Simulation summary

compound & symmetry & experimental value & method & remark & result \\
\hline
C$_8$H$_6$O$_4$S$_2$W & P-1 & - & r²SCAN+rVV10 & - & E above hull 344 meV/atom; cohesive energy per atom 5.19 eV/atom; D$_{calc}$ 2.52 g cm⁻³; formation energy with SOC -0.346 eV/atom \\
Ba4P2Se & I41/amd & - & r²SCAN+rVV10 & - & E above hull 86 meV/atom; cohesive energy per atom 4.17 eV/atom; D$_{calc}$ 4.24 g cm⁻³ \\
RbNpO$_3$ & Pm-3m & - & r²SCAN+U & - & E above hull 59 meV/atom; D$_{calc}$ 7.67 g cm⁻³ \\
GdCrF$_6$ & R-3 & - & r²SCAN+U & - & E above hull 60 meV/atom; D$_{calc}$ 4.41 g cm⁻³ \\
AlTiW$_2$O$_8$ & P-1 & - & r²SCAN+U & - & E above hull 45 meV/atom; D$_{calc}$ 7.53 g cm⁻³ \\
Fe$_5$Nb(PO$_4$)$_6$ & P1 & - & r²SCAN+U & - & E above hull 26 meV/atom; D$_{calc}$ 3.52 g cm⁻³ \\
KLa2GaO5 & I4/mcm & - & DFT-r2SCAN & - & E above hull 37 meV/atom; cohesive energy per atom 5.78 eV/atom; D$_{calc}$ 5.68 g cm⁻³ \\
ordered KCd$_{0.5}$Zn$_{0.5}$As & Ibam & - & r²SCAN+rVV10 & - & E above hull 23 meV/atom; cohesive energy per atom 2.38 eV/atom; D$_{calc}$ 4.44 g cm⁻³ \\
NaCuHfS3 & Cmcm & - & DFT-r2SCAN & - & E above hull 7 meV/atom; cohesive energy per atom 4.76 eV/atom; D$_{calc}$ 5.18 g cm⁻³; formation energy with SOC -1.396 eV/atom \\
LiTaCoGa & F-43m & - & DFT-r2SCAN & - & E above hull 45 meV/atom; cohesive energy per atom 4.55 eV/atom; D$_{calc}$ 10.39 g cm⁻³; formation energy with SOC -0.274 eV/atom \\
Mg(BF4)2 & C2/c & - & r²SCAN+rVV10 & - & E above hull 65 meV/atom; cohesive energy per atom 5.21 eV/atom; D$_{calc}$ 2.56 g cm⁻³ \\
La$_2$OCl$_3$ & C2/m & - & r²SCAN+rVV10 & - & E above hull 26 meV/atom; cohesive energy per atom 5.59 eV/atom; D$_{calc}$ 4.38 g cm⁻³ \\
BaAg2SiTeS3 & P1 & - & r²SCAN+rVV10 & - & E above hull 85 meV/atom; cohesive energy per atom 4.07 eV/atom; D$_{calc}$ 5.07 g cm⁻³; formation energy with SOC -0.932 eV/atom \\
C$_{22}$H$_{22}$N$_4$NiO$_4$ & P-1 & - & r²SCAN+rVV10 & - & E above hull 217 meV/atom; cohesive energy per atom 4.99 eV/atom; D$_{calc}$ 1.50 g cm⁻³ \\
ZnVO(SeO$_3$)$_2$ & P2$_1$/c & ZnVO(SeO3)2 (monoclinic): density = 4.131 g/cm³ (calculated from cell, X-ray) & r²SCAN+U & - & E above hull 0.0 meV/atom; D$_{calc}$ 4.13 g cm⁻³ \\
KNi$_2$O$_4$ & P-1 & - & r²SCAN+U & - & E above hull 45 meV/atom; D$_{calc}$ 4.17 g cm⁻³ \\
C$_{12}$H$_8$CuN$_4$O$_2$ & P2$_1$ & - & r²SCAN+rVV10 & - & E above hull 289 meV/atom; cohesive energy per atom 5.24 eV/atom; D$_{calc}$ 1.77 g cm⁻³ \\
K$_8$ZnTl$_{10}$ & P4/nnc & - & DFT-r2SCAN & - & E above hull 0.0 meV/atom; cohesive energy per atom 1.73 eV/atom; D$_{calc}$ 5.45 g cm⁻³; formation energy with SOC -0.228 eV/atom \\
K$_2$TlLaO$_4$ & P2/m & - & DFT-r2SCAN & - & E above hull 45 meV/atom; cohesive energy per atom 4.36 eV/atom; D$_{calc}$ 5.88 g cm⁻³; formation energy with SOC -1.967 eV/atom \\
Ga$_{27}$As$_{26}$N & F-43m & - & DFT-r2SCAN & - & E above hull 34 meV/atom; cohesive energy per atom 3.32 eV/atom; D$_{calc}$ 5.32 g cm⁻³ \\
HgZn$_2$NpO$_6$ & P-1 & - & DFT-r2SCAN & - & E above hull 24 meV/atom; cohesive energy per atom 4.38 eV/atom; D$_{calc}$ 7.57 g cm⁻³; formation energy with SOC -1.931 eV/atom \\
CuPuH$_2$Cl$_8$ & P-1 & - & r²SCAN+rVV10 & - & E above hull 35 meV/atom; cohesive energy per atom 3.19 eV/atom; D$_{calc}$ 3.54 g cm⁻³; formation energy with SOC -1.281 eV/atom \\
NdHoCl3 & C2/m & - & r²SCAN+rVV10 & 4f levels left out & E above hull 4 meV/atom; D$_{calc}$ 5.19 g cm⁻³ \\
C$_9$H$_6$N$_2$OS$_2$ & P-1 & - & r²SCAN+rVV10 & - & E above hull 231 meV/atom; cohesive energy per atom 5.15 eV/atom; D$_{calc}$ 1.66 g cm⁻³ \\